formula & space group & functional & mean atomic volume [Å^3/atom] \\
\hline
V$_2$Ni$_8$Ge & #12 & r2SCAN & 11.1 \\
Cs$_3$Pu$_2$Br$_7$ & #65 & r²SCAN+rVV10 & 39.7 \\